First-principles data

1. orthorhombic lead chloride: G0W0@r2SCAN computed G₀W₀ quasiparticle band gap 5.65 eV; vs observed: band gap 4.86 eV (orthorhombic, 5 K, from n=1 and n=2 excitons, assumed hydrogenic, exciton series)